r²SCAN+rVV10 gives tetragonal Al3CuAs2Se2 (P-4m2, tetragonal) a magnetic moment per atom of 0.0 μB/atom.